| compound | space group | case | method | remark | result |
|---|---|---|---|---|---|
| monoclinic Au$_2$ScLuO$_6$ | P2/m, no. 10 | - | DFT-PBEsol | without LO-TO splitting | highest Γ-point phonon frequency 762 1/cm |
| orthorhombic TaMgSbO$_6$ | Cmmm, no. 65 | - | r²SCAN+rVV10 | - | density ρ 6.95 g/cm³; E$_{hull}$ (compound itself excluded from the hull) 2 meV atom⁻¹; cohesive energy (E$_{coh}$) 5.94 eV atom⁻¹ |
| tetragonal Ru$_2$MnV$_5$ | I4/mmm, no. 139 | - | DFT-r2SCAN | - | stiffness matrix element C$_{11}$ 271 GPa; stiffness matrix element C$_{12}$ 99.9 GPa; stiffness matrix element C$_{13}$ 52.9 GPa; stiffness matrix element C$_{33}$ 358 GPa; stiffness matrix element C$_{44}$ 78.0 GPa; stiffness matrix element C$_{66}$ 135 GPa |
| CaS3O10 | P21/c | Ca vacancy, in the growth that favours it most | r²SCAN with HSE06 band edges | further charges may be stable | formation energy ΔE$_f$ with the Fermi level at the center of the bandgap -0.60 eV |
| orthorhombic VZn$_2$N$_3$ | Cmc2$_1$, no. 36 | free holes | HSE06 + spin-orbit coupling | - | thermopower at 900 K for a doping level of 1e+18 cm⁻³ 740 μV/K; thermopower at 900 K for a doping level of 1e+19 cm⁻³ 542 μV/K; thermopower at 900 K for a doping level of 1e+20 cm⁻³ 346 μV/K; thermopower at 900 K for a doping level of 1e+21 cm⁻³ 168 μV/K |
| hexagonal ZnFrAs | P6$_3$/mmc, no. 194 | neutral arsenic antisite on the zinc site, simulation box of 24 atoms | B3LYP | doubtful: the moment doesn't fit the electron count, so bands are partly filled on this k-mesh | computed HOMO-LUMO energy gap ΔE$_{HL}$ 0.000 eV; net magnetic moment of the simulation cell (spin only) 0.502 μB; maximum atom-resolved spin moment 0.062 μB |
| orthorhombic Sn$_3$NiSr | Pmn2$_1$, no. 31 | - | DFT-r2SCAN | - | ε$_1$ at 633 nm -3.8; optical dielectric constant (imaginary part, 633 nm) 28 |
| Ni$_{0.333}$Zn$_{2.667}$V$_2$O$_8$ | Cmce, no. 64 | disordered solid solution | r²SCAN+U | - | formation energy per atom -2.1 eV atom⁻¹ |